When CrTi2S4 in C2/m is calculated with r2SCAN meta-GGA, the worst-axis resistivity scaling figure of merit ρ<sub>0</sub> × λ is 78.9 ×10⁻¹⁶ Ω m². When Au4 In1 Si1 in No. 2 is calculated with r2SCAN meta-GGA, the worst-axis resistivity scaling figure of merit ρ<sub>0</sub> × λ is 26.3 ×10⁻¹⁶ Ω m². We ran r2SCAN meta-GGA on Cu9 La1 Ni2 in No. 141 and found that its worst-axis resistivity scaling figure of merit ρ<sub>0</sub> × λ is 16.8 ×10⁻¹⁶ Ω m². We ran r2SCAN meta-GGA on As1 P2 Sc6 Te3 in No. 12 and found that its worst-axis resistivity scaling figure of merit ρ<sub>0</sub> × λ is 56.2 ×10⁻¹⁶ Ω m². When Ca3 Se8 Y5 in No. 166 is calculated with r2SCAN meta-GGA, the worst-axis resistivity scaling figure of merit ρ<sub>0</sub> × λ is 22.8 ×10⁻¹⁶ Ω m². When yttrium monosilicide in No. 62 is calculated with r2SCAN meta-GGA, the worst-axis resistivity scaling figure of merit ρ<sub>0</sub> × λ is 43.4 ×10⁻¹⁶ Ω m². When Hf2 N2 Ti1 in No. 12 is calculated with r2SCAN meta-GGA, the worst-axis resistivity scaling figure of merit ρ<sub>0</sub> × λ is 27.9 ×10⁻¹⁶ Ω m². When Ga5 Pd3 Sr1 in No. 63 is calculated with r2SCAN meta-GGA, the worst-axis resistivity scaling figure of merit ρ<sub>0</sub> × λ is 39.7 ×10⁻¹⁶ Ω m². When LaGa2Sn in P4/mmm is calculated with r2SCAN meta-GGA, the worst-axis resistivity scaling figure of merit ρ<sub>0</sub> × λ is 10.8 ×10⁻¹⁶ Ω m². When Ga13 Mg2 in No. 166 is calculated with r2SCAN meta-GGA, the worst-axis resistivity scaling figure of merit ρ<sub>0</sub> × λ is 22.3 ×10⁻¹⁶ Ω m². We ran r2SCAN meta-GGA on C3 Hf4 Sb3 Ti2 in No. 15 and found that its worst-axis resistivity scaling figure of merit ρ<sub>0</sub> × λ is 25.3 ×10⁻¹⁶ Ω m². We ran r2SCAN meta-GGA on Fe2 La1 Si2 Y1 in No. 99 and found that its worst-axis resistivity scaling figure of merit ρ<sub>0</sub> × λ is 36.8 ×10⁻¹⁶ Ω m². We ran r2SCAN meta-GGA on RbBi2F8 in C2/m and found that its worst-axis resistivity scaling figure of merit ρ<sub>0</sub> × λ is 125 ×10⁻¹⁶ Ω m². When Fe1 Ga1 Mn1 in No. 62 is calculated with r2SCAN meta-GGA, the worst-axis resistivity scaling figure of merit ρ<sub>0</sub> × λ is 21.0 ×10⁻¹⁶ Ω m² and the current spin polarisation P is 74 %. When Ir2 La2 P3 Pt2 in No. 119 is calculated with r2SCAN meta-GGA, the worst-axis resistivity scaling figure of merit ρ<sub>0</sub> × λ is 46.4 ×10⁻¹⁶ Ω m². When N5 Sc8 in No. 166 is calculated with r2SCAN meta-GGA, the worst-axis resistivity scaling figure of merit ρ<sub>0</sub> × λ is 151 ×10⁻¹⁶ Ω m². When Ga3 Ru1 Sc2 in No. 194 is calculated with r2SCAN meta-GGA, the worst-axis resistivity scaling figure of merit ρ<sub>0</sub> × λ is 29.3 ×10⁻¹⁶ Ω m² and the current spin polarisation P is -14 %. We ran r2SCAN meta-GGA on Fe2 Pd3 Pt4 in No. 12 and found that its worst-axis resistivity scaling figure of merit ρ<sub>0</sub> × λ is 14.0 ×10⁻¹⁶ Ω m² and its current spin polarisation P is 48 %. When Fe2Co4AlSi in R-3m is calculated with r2SCAN meta-GGA, the worst-axis resistivity scaling figure of merit ρ<sub>0</sub> × λ is 18.6 ×10⁻¹⁶ Ω m² and the current spin polarisation P is 100 %. When Ag2 Al4 Sr3 in No. 12 is calculated with r2SCAN meta-GGA, the worst-axis resistivity scaling figure of merit ρ<sub>0</sub> × λ is 43.3 ×10⁻¹⁶ Ω m². We ran r2SCAN meta-GGA on As1 Ir2 La2 O2 P1 in No. 99 and found that its worst-axis resistivity scaling figure of merit ρ<sub>0</sub> × λ is 427 ×10⁻¹⁶ Ω m². When As1 C2 S1 Zr4 in No. 187 is calculated with r2SCAN meta-GGA, the worst-axis resistivity scaling figure of merit ρ<sub>0</sub> × λ is 49.3 ×10⁻¹⁶ Ω m². When Bi3 Te4 in No. 166 is calculated with r2SCAN+rVV10, the worst-axis resistivity scaling figure of merit ρ<sub>0</sub> × λ is 39.9 ×10⁻¹⁶ Ω m². We ran r2SCAN meta-GGA on Al2 Ca4 Mg1 in No. 166 and found that its worst-axis resistivity scaling figure of merit ρ<sub>0</sub> × λ is 39.9 ×10⁻¹⁶ Ω m².